DFT results

compound	symmetry	system	method	remark	result
Sc2NiIn	P4/mmm, tetragonal	-	MACE-MPA-0 (machine-learned potential)	-	mean atomic volume 19.2 Å^3/atom
Cu2BeSiS4	I-42m, tetragonal	-	DFT-r2SCAN	-	average Bader volume of Cu 13.2 Å3; average Bader volume of Be 2.1 Å3; average Bader volume of Si 6.2 Å3; average Bader volume of S 24.5 Å3
Sc3MgAg2	P4/mmm, tetragonal	-	DFT-PBEsol	-	ρ_0λ within the basal plane 12.13 10⁻¹⁶ Ω m²; ρλ along the c-axis 11.86 10⁻¹⁶ Ω m²; polycrystalline Poisson's ratio ν (Hill average) 0.314; polycrystalline longitudinal sound velocity 4.602 km s⁻¹; aggregate shear-wave velocity V_S 2.399 km s⁻¹; Θ_D (elastic) 292.3 K
zinc-blende BN	-	interstitial Co diffusion, q = 0, unpaired electrons: 1	DFT-r2SCAN	this method missed its lab check	activation energy for 3D migration 0.86 eV
Ca3Zn3Te2O12 garnet	-	substitutional N on the O site (N_O)	r2SCAN with HSE06 band edges	-	no. of unpaired e⁻ (charge +1) 2; no. of unpaired e⁻ (charge 0) 1; no. of unpaired e⁻ (charge -1) 0.00
Mg2ZnO3	Immm, orthorhombic	carriers: electrons	PBEsol, with the gap widened to HSE06's	-	optical dielectric constant ε_∞ with the gap opened to match HSE06 3.4; ε_static (E_g widened to the HSE06 value) 13.8
CaCu5V2O12	Pn-3, cubic	double counting: following, kelvin: 1000	r2SCAN+DMFT at 1000 K, paramagnetic	-	DMFT-calculated electronic gap of the paramagnet 0.0 eV; largest long-lived local moment along one axis in paramagnetic DMFT 0.77 μ_B
LiMn2Fe3O8	P43212	-	r2SCAN+U	-	G-modulus 69 GPa; Young's modulus (Y) 181 GPa
In2Ga2S3Se	Cm, monoclinic	-	HSE06+D3(BJ)	-	mean atomic volume 23.8 Å^3/atom
Zn4TeSe3	P-43m	-	r2SCAN+rVV10	-	average electron effective mass 0.14 m0
SiAs2Te4	P4_2/m, tetragonal	-	DFT-HSE06	-	calculated min. direct gap 1.56 eV; calculated E_g^SOC 1.14 eV
ZrZnAl2	P4/mmm	-	DFT-r2SCAN	-	G-modulus 86.0 GPa; Young's modulus (Y) 205 GPa; negative ratio of transverse to axial strain 0.19; ρ 5.23 g/cm^3; modulus of hydrostatic compression 112 GPa; universal anisotropy factor A_U 0.01
orthorhombic La2TiO5	-	Ti-on-La antisite (Ti_La), on the 4c site with fractional coordinates (0.1, 0.25, 0.22)	DD-RSH-CAM	-	(+1/0) CTL above the VBM 3.98 eV; (+1/0) CTL below the CBM 2.79 eV
Ba2AgInO4	P4/mbm	-	DFT-r2SCAN	-	mean atomic volume 18.6 Å^3/atom
monoclinic Y2S3(10-1) covered by tetragonal TaAs(101)	-	-	r2SCAN+rVV10	this method failed a lab check: work of separation	interface separation energy 0.89 J/m^2
Al17P6	P-4m2	-	DFT-r2SCAN	-	mean atomic volume 18.9 Å^3/atom